LaRu4B4 in P42/nmc, #137 | r²SCAN | ρ_calc 9.01 g/cm³ | ΔE vs. competing phases 96 meV/atom | cohesive energy (E_coh) 6.43 eV atom⁻¹ | DOS(EF) 0.61 per eV per atom
Ca2SiO4 (dicalcium silicate) in P21/c, #14 | r²SCAN | ρ_calc 3.31 g/cm³ | ΔE vs. competing phases 20 meV/atom | cohesive energy (E_coh) 6.19 eV atom⁻¹ [measured: Ca2SiO4 (β (larnite), P21/c): density = 3.31 g/cm³ (X-ray density)]
GeAs2Te4 in C2/m | vdW-DF3-opt2 | ρ_calc 6.14 g/cm³ | ΔE vs. competing phases 21 meV/atom | DOS(EF) 0.06 per eV per atom [measured: GeAs2Te4 (trigonal, R-3m): density = 6.26 g/cm³ (X-ray density)]
Ti4TaP5 in P-6m2, #187 | r²SCAN | ρ_calc 5.63 g/cm³ | ΔE vs. competing phases 6 meV/atom | cohesive energy (E_coh) 5.61 eV atom⁻¹ | DOS(EF) 0.33 per eV per atom
ZnSe (zinc selenide), -2% biaxial strain in the (001) plane | PBEsol | ρ_calc 5.465 g/cm³ | avg. NN distance rNN 2.425 angstrom | shortest bond length from Zn to its first coordination sphere 2.425 angstrom | maximum distance from Zn to its first-shell neighbors 2.425 angstrom | strain component in the direction normal to (001) 2.380 % [measured: unstrained ZnSe (F-43m): density = 5.26 g/cm³ (theoretical density)]
KAlS2 in C2, #5, no spin | PBE | ρ_calc 2.07 g/cm³ | cohesive energy (E_coh) 3.84 eV atom⁻¹
LuGaO2 in P63/mmc, #194 | r²SCAN | ρ_calc 7.78 g/cm³ | ΔE vs. competing phases 470 meV/atom | cohesive energy (E_coh) 5.60 eV atom⁻¹
CsZr2Cl9 in R3m, #160 | r2SCAN+rVV10 | ρ_calc 2.56 g/cm³ | cohesive energy (E_coh) 4.27 eV atom⁻¹